1. Na12Li2Mn2O9 [P-3]: PBE+U unit cell volume 353.5 Å³, number of formula units Z 1
2. ScNbO4 [P-4m2]: PBE unit cell volume (6 atoms) 64.76 Å³
3. Pr2AuO4 [I4/mmm]: SevenNet-l3i5 (machine-learned potential) cell volume V 216.0 Å³, number of atoms in the cell 14, volume per atom 15.43 Å³
4. Ba3FeTiN4 [P-42m]: r2SCAN volume of the unit cell (Z = 1) 203.4 Å³
5. Fr3CuAg2Sb2 [C2/m]: r²SCAN+SOC unit cell volume (16 atoms) 614.3 Å³
6. Y2Pt2Cu [Immm]: optB88-vdW cell volume (Z = 2) 203.0 Å³, volume per atom 20.30 Å³
7. SrAcS2 [R-3m]: r2SCAN conventional cell volume (hexagonal axes, 12 atoms) 334.7 Å³, volume per atom 27.89 Å³
8. Ga4AlAs2Sb3 [Imm2]: PET-OMAD-S (machine-learned potential) unit-cell volume 523.0 Å³, number of formula units Z 2
9. Mg3Cd5S8 [R3m]: PBEsol volume of the unit cell (hexagonal axes, 48 atoms) 1146 Å³
10. beta-Cs2SO4: r²SCAN0 volume of the conventional unit cell (Z = 4) 561.4 Å³
11. AsF4 [P1]: rev-vdW-DF2 unit cell volume 141.4 Å³, number of atoms in the cell 10
12. MgAg3 [P6_3/mmc]: r2SCAN volume of the unit cell 139.7 Å³, number of formula units Z 2
13. Ag2ZnCl4 [Ama2]: SevenNet-0 (machine-learned potential) cell volume V (Z = 4) 833.3 Å³
14. Sr2YAlS5 [Cmc2_1]: r2SCAN conventional cell volume (Z = 4) 865.1 Å³
15. thortveitite-type Mn2P2O7: HSE06 unit cell volume 254.3 Å³, number of atoms in the cell 22
16. MgBe4SSe4 [R3m]: PET-OMAD-S (machine-learned potential) volume of the conventional unit cell (hexagonal axes) 538.1 Å³, number of formula units Z 3
17. Co9NiIr2 [P-62m]: MACE-MPA-0 (machine-learned potential) cell volume (12 atoms) 140.0 Å³
18. Hf3Ti5N8 [Pmmm]: PET-OMAD-S (machine-learned potential) volume of the unit cell 163.1 Å³, number of formula units Z 1
19. TiPSe [Immm]: r2SCAN unit-cell volume (Z = 4) 199.8 Å³
20. Sr3Ho2O6 [R-3c]: HSE06 unit-cell volume (hexagonal axes) 1044 Å³, number of atoms in the cell 66, volume per atom 15.82 Å³
21. B3 BeS: PET-OMat-S (machine-learned potential) unit cell volume (Z = 4) 116.0 Å³, volume per atom 14.50 Å³
22. Mg3Zn3Ga4N8 [C2]: PET-OMat-S (machine-learned potential) unit cell volume 440.0 Å³, number of formula units Z 2, volume per atom 12.22 Å³
23. Y2Te3 [Fddd]: r2SCAN unit cell volume 2834 Å³, number of formula units Z 16
24. TiHfZr2 [P4/mmm]: PBEsol volume of the unit cell (4 atoms) 82.83 Å³
25. Na4SiO4 [P-1]: r2SCAN unit cell volume (18 atoms) 227.2 Å³
26. Ta3NbMo2 [P4/mmm]: SevenNet-0 (machine-learned potential) volume of the conventional unit cell 104.4 Å³, number of atoms in the cell 6
27. antifluorite K2S: HSEsol conventional cell volume 393.8 Å³, number of formula units Z 4
28. Sr3GaN3 [P6_3/m]: r2SCAN conventional cell volume (14 atoms) 268.5 Å³
29. In3AlAs3P [Pmm2]: HSE06 volume of the unit cell (8 atoms) 209.7 Å³
30. A-type Y2O3: r2SCAN unit cell volume (5 atoms) 67.65 Å³
31. LiISe3 [P6_3]: PBEsol+D3 cell volume 344.9 Å³, number of formula units Z 2
32. hexagonal Laves phase Be2V: r²SCAN+D3(BJ)-ATM cell volume V (12 atoms) 114.0 Å³